First-principles data

Cd4Te3Se in P-43m
functional: AMSET without the carriers' screening of phonons (r2SCAN's bands fitted to HSE06's, with spin-orbit coupling)
share of polar phonons in the pure crystal's scattering of holes at 600 K: 94 %
ratio of the best axis's peak power factor with holes at 600 K by AMSET to the worst axis's at that doping: 1.0
peak power factor with holes at 600 K by AMSET along the best axis: 10.0 μW/(cm K²)
conductivity with 10¹⁹ holes per cm³ at 600 K by AMSET: 28 S/cm
mobility with 10¹⁹ holes per cm³ at 600 K by AMSET: 18 cm²/(V s)